Computed values

crystal; symmetry; functional; result; experiment
Tl2SrPu3O12; C2/m; r2SCAN shifted to the HSE06 gap; "refractive index (589 nm, 26° from c) 2.37; n (E ∥ b, λ = 589 nm) 2.43; n (λ = 589 nm, E at 54° to a) 2.52"; -
K2PtC2; P-3m1; r2SCAN shifted to the HSE06 gap + SOC; "ordinary refractive index at 589 nm 2.06; index of refraction along c at a wavelength of 589 nm 4.38"; -
Mg3VI8; R-3m; r2SCAN+U+rVV10 shifted to the HSE06 gap; "ordinary refractive index at 589 nm 2.12; index of refraction along c at a wavelength of 589 nm 2.06"; -
Th4CmO10; I4/mmm; r2SCAN shifted to the HSE06 gap; "ordinary refractive index at 589 nm 2.18; index of refraction along c at a wavelength of 589 nm 2.24"; -
La2CuSnO6; P21/m; r2SCAN shifted to the HSE06 gap; "index of refraction along c at a wavelength of 589 nm 2.01; n (E ∥ a, λ = 589 nm) 2.23; n (E ∥ b, λ = 589 nm) 2.23"; -
Rb3Pa2UN6; C2/m; r2SCAN shifted to the HSE06 gap; "refractive index at 589 nm normal to the ab plane 2.15; n (E ∥ a, λ = 589 nm) 2.49; n (E ∥ b, λ = 589 nm) 2.49"; -
C8H16N4O5; P21; r2SCAN+rVV10 shifted to the HSE06 gap; "n (E ∥ b, λ = 589 nm) 1.61; n (λ = 589 nm, E at 41° to a) 1.67; refractive index (589 nm, 31° from c) 1.72"; -
TlPbTmCl6; P-31c; r2SCAN+rVV10 shifted to the HSE06 gap; "ordinary refractive index at 589 nm 1.93; index of refraction along c at a wavelength of 589 nm 1.87"; -
CaBi6V4O20; P-1; r2SCAN shifted to the HSE06 gap; "refractive index at 589 nm in a direction 35° from the b axis 2.25; refractive index at 589 nm in a direction 55° from the b axis 2.32; n (λ = 589 nm, E at 29° to a) 2.33"; -
RaPuCl6; R-3; r2SCAN+rVV10 shifted to the HSE06 gap; "ordinary refractive index at 589 nm 1.80; index of refraction along c at a wavelength of 589 nm 1.83"; -
CsRbSe; Pnma; r2SCAN+rVV10 shifted to the HSE06 gap; "n (E ∥ a, λ = 589 nm) 2.06; n (E ∥ b, λ = 589 nm) 2.04; index of refraction along c at a wavelength of 589 nm 2.06"; -
Cu10Fe2Sb4S13; I-42m; r2SCAN shifted to the HSE06 gap; "ordinary refractive index at 589 nm 4.03; index of refraction along c at a wavelength of 589 nm 3.80"; -
RbTlBr2; P4/mmm; r2SCAN shifted to the HSE06 gap + SOC; "ordinary refractive index at 589 nm 2.22; index of refraction along c at a wavelength of 589 nm 2.20"; -
scandium(III) selenide; R-3m; r2SCAN+rVV10 shifted to the HSE06 gap; "ordinary refractive index at 589 nm 3.11; index of refraction along c at a wavelength of 589 nm 2.78"; -
wurtzite manganese(II) oxide; -; r2SCAN+U shifted to the HSE06 gap; "ordinary refractive index at 589 nm 2.13; index of refraction along c at a wavelength of 589 nm 2.11"; MnO (manganosite, Fm-3m): refractive index = 2.19 (green light), refractive index = 2.16 (at 589 nm)
Cs2PdBr2F2; Pmm2; r2SCAN+rVV10 shifted to the HSE06 gap; "n (E ∥ a, λ = 589 nm) 1.64; n (E ∥ b, λ = 589 nm) 1.85; index of refraction along c at a wavelength of 589 nm 1.79"; -
magnesium orthovanadate; Cmce; r2SCAN shifted to the HSE06 gap; "n (E ∥ a, λ = 589 nm) 2.06; n (E ∥ b, λ = 589 nm) 2.01; index of refraction along c at a wavelength of 589 nm 2.03"; -
TlReF6; R-3m; r2SCAN shifted to the HSE06 gap; "ordinary refractive index at 589 nm 0.84; index of refraction along c at a wavelength of 589 nm 1.44"; -
LaCe3O4Br4; Amm2; r2SCAN+rVV10 shifted to the HSE06 gap; "n (E ∥ a, λ = 589 nm) 2.00; n (E ∥ b, λ = 589 nm) 2.00; index of refraction along c at a wavelength of 589 nm 1.96"; -
FeCmTeO6; P-31c; r2SCAN+U shifted to the HSE06 gap; "ordinary refractive index at 589 nm 2.06; index of refraction along c at a wavelength of 589 nm 2.00"; -
CaY2S4; Pnma; r2SCAN shifted to the HSE06 gap; "n (E ∥ a, λ = 589 nm) 2.45; n (E ∥ b, λ = 589 nm) 2.50; index of refraction along c at a wavelength of 589 nm 2.50"; -
FeInVF6; C2; r2SCAN+U shifted to the HSE06 gap; "refractive index (589 nm, 38° from c) 1.65; n (E ∥ b, λ = 589 nm) 1.66; n (λ = 589 nm, E at 38° to a) 1.70"; -
C13H10O5; P-1; r2SCAN+rVV10 shifted to the HSE06 gap; "refractive index at 589 nm in a direction 38° from the b axis 1.59; refractive index (589 nm, 34° from c) 1.81; n (λ = 589 nm, E at 44° to a) 1.96"; -
K3NdAc2Se6; C2/m; r2SCAN+rVV10 shifted to the HSE06 gap; "refractive index (589 nm, 34° from c) 2.24; n (E ∥ b, λ = 589 nm) 2.39; n (λ = 589 nm, E at 49° to a) 2.39"; -
RbTlSnBr4; I4mm; r2SCAN+rVV10 shifted to the HSE06 gap; "ordinary refractive index at 589 nm 2.31; index of refraction along c at a wavelength of 589 nm 2.25"; -
Li2TlBr3; P-4m2; r2SCAN shifted to the HSE06 gap + SOC; "ordinary refractive index at 589 nm 2.02; index of refraction along c at a wavelength of 589 nm 2.00"; -
KNiRhF6; Imma; r2SCAN+U shifted to the HSE06 gap; "n (E ∥ a, λ = 589 nm) 1.60; n (E ∥ b, λ = 589 nm) 1.65; index of refraction along c at a wavelength of 589 nm 1.58"; -
(C4H6O4)(CH4N2S)2; P-1; r2SCAN+rVV10 shifted to the HSE06 gap; "refractive index at 589 nm in a direction 28° from the b axis 1.60; refractive index (589 nm, 39° from c) 1.77; n (λ = 589 nm, E at 41° to a) 1.84"; -
TlBa3IrO6; R-3c; r2SCAN shifted to the HSE06 gap; "ordinary refractive index at 589 nm 2.17; index of refraction along c at a wavelength of 589 nm 2.00"; -
BaCd(SO4)2; C2/m; r2SCAN shifted to the HSE06 gap; "n (λ = 589 nm, E at 5° to a) 1.61; n (E ∥ b, λ = 589 nm) 1.63; refractive index n for 589 nm light polarised almost normal to the a–b plane 1.65"; -
Rb3TlCe2Se6; C2/m; r2SCAN+rVV10 shifted to the HSE06 gap; "refractive index at 589 nm normal to the ab plane 2.76; n (E ∥ a, λ = 589 nm) 3.33; n (E ∥ b, λ = 589 nm) 3.40"; -
Cs4Bi2CuCl12; C2/m; r2SCAN+rVV10 shifted to the HSE06 gap; "n (λ = 589 nm, E at 30° to a) 1.81; refractive index (589 nm, 26° from c) 2.06; refractive index at 589 nm in a direction 38° from the b axis 2.82"; -